First-principles data

With r²SCAN, we obtain for NiAs-type ScTe in P63/mmc a ΔEf of -1.34 eV per atom.
With r²SCAN, we obtain for Li3OF in R-3c a ΔEf of -2.37 eV per atom.
With r²SCAN, we obtain for MgLa3N in Pmmm a ΔEf of -0.65 eV per atom.
With r²SCAN, we obtain for Mg3IrCu2In3 in P-62m a ΔEf of -0.16 eV per atom.